Simulation summary

With r2SCAN+U+rVV10, we obtain for MnNbCl6 (C2/c) a mean Bader basin volume (Mn) of 11.1 Å³, a mean Bader basin volume (Nb) of 12.1 Å³ and a mean Bader basin volume (Cl) of 29.2 Å³. With DFT (r2SCAN), we obtain for ScWN₃ (R3c, no. 161) a density of 7.79 g/cm³, an energy above competing phases of 50 meV/atom and a cohesive energy of 6.37 eV/atom. With DFT (r2SCAN), we obtain for BaMg₉Ga₂ (I4₁/amd, no. 141) a field gradient Vzz (Ba) of -2.62 ×10²¹ V/m², a field gradient's asymmetry (Ba) of 0.00, a quadrupole coupling size (Ba) of 14.9 MHz, a highest NQR line (Ba) of 7.47 MHz, a field gradient Vzz (Ga) of -3.21 ×10²¹ V/m² and a field gradient's asymmetry (Ga) of 0.38. With r2SCAN+rVV10, we obtain for the (0001) surface plane of Tl₂Pb(SeO₄)₂ (R3̄m, no. 166) (terminated by Tl over 3 O, from the bulk band edges) a surface ionization energy of 6.09 eV. With r2SCAN with HSE06 band edges, we obtain for a C_As center in MgSiAsP (I2₁2₁2₁, no. 24) (in the growth that favours it most) (remark: further charges may be stable) a formation energy with Fermi level at valence band top (charge -1) of 3.18 eV. Calculations on Sr2Pt4Ga3Al (P-4m2) (+2% uniaxial strain along [001], other dimensions held) with MGGAC yield a density of states within about 0.2 eV of the Fermi level of 0.467 states/eV per atom. Calculations on Ca₃Cu₂Zn₂Sb₄ (P3̄m1, no. 164) with DFT (r2SCAN) yield a bulk modulus of 54 GPa. Calculations on Pd substituting for Al in YAlO3 (Pnma) (12.5% Pd) with hybrid DFT (HSE06) yield a calculated widest gap near the Fermi level of 2.865 eV, a calculated gap between filled and empty levels of 2.458 eV, a net spin moment of the cell of 1 μB and a largest spin moment on one atom of 0.614 μB. With r2SCAN with HSE06 band edges, we obtain for a F_O center in Sr₂SnO₄ (Cmce, no. 64) (site 8f at 0 0.16 0.05, in the growth that favours it most) a formation energy with Fermi level at valence band top (charge +1) of -2.39 eV and a formation energy with Fermi level at valence band top (charge -1) of 5.68 eV. With DFT (r2SCAN), we obtain for TaMo₃ (Immm, no. 71) a formation energy of -0.13 eV per atom. With hybrid DFT (HSE06), we obtain for Al on Zn's site in Zn4P6ON12 (I-43m) a transition level above valence band (+1/0) of 3.77 eV, a transition level below conduction band (+1/0) of 0.86 eV, a transition level above valence band (0/-1) of 3.86 eV and a transition level below conduction band (0/-1) of 0.78 eV. With DFT (r2SCAN), we obtain for SrRuIr2Ga4 (R-3m) a states at Fermi level with spin-orbit coupling of 0.38 per eV per atom.